First-principles data

When the (001) surface of Er2RhAl4Ge2 [I4/mmm] (sites: 1) is calculated with RPA, on RPBE's structures, the adsorption energy of Cl in the RPA is -2.36 eV, the adsorption energy of OH in the RPA is -1.77 eV and the adsorption energy of Cl less that of OH in the RPA is -0.59 eV.